Ce3Rh3Si2 (space group Pnma); r2SCAN; ΔE_hull 10 meV/atom; atomization energy per atom 5.66 eV per atom; DOS at EF 1.07 per eV per atom; bare electronic specific heat coefficient γ 20.16 mJ/(mol K²); ρ 7.92 g/cc
tetragonal Sc3CoIn2 (space group P4/mmm), (1 1 0) slab, 6.7 Å thick film; PBEsol+DMFT; linear specific heat coefficient γ 17.724 mJ/(mol K²)